| Compound | Space group | System | Functional | Refractive index n at 589 nm (below the direct band gap) | Birefringence at 589 nm (if below the direct band gap) |
|---|---|---|---|---|---|
| La2ZnPtO6 | #14 | gap: HSE06, wavelength: 589, thickness: 500 | r2SCAN with independent particles and HSE06's gap, at 589 nm | 2.37 | 0.028 |
| Cd2(PO4)(OH) | #2 | gap: HSE06, wavelength: 589, thickness: 500 | r2SCAN+rVV10 with independent particles and HSE06's gap, at 589 nm | 1.72 | 0.040 |
| α-sodium hexafluoroarsenate | - | gap: own, wavelength: 589, thickness: 500 | r2SCAN with independent particles and r2SCAN's gap, at 589 nm | 1.41 | 0.000 |
| SnP7 | #148 | gap: HSE06, wavelength: 589, thickness: 500 | r2SCAN with independent particles and HSE06's gap, at 589 nm | 3.15 | 0.252 |
| SnTa2O6 | C2/c | gap: G0W0, wavelength: 589, thickness: 500 | r2SCAN+rVV10 with independent particles and G0W0's gap, at 589 nm | 2.31 | 0.158 |
| polar orthorhombic hafnia | #29 | gap: HSE06, wavelength: 589, thickness: 500 | r2SCAN with independent particles and HSE06's gap, at 589 nm | 2.12 | 0.049 |
| cubic perovskite cesium cadmium fluoride | - | gap: HSE06, wavelength: 589, thickness: 500 | r2SCAN with independent particles and HSE06's gap, at 589 nm | 1.58 | 0.000 |
| beta-tetraphosphorus pentasulfide | - | gap: HSE06, wavelength: 589, thickness: 500 | r2SCAN with independent particles and HSE06's gap, at 589 nm | 2.46 | 0.243 |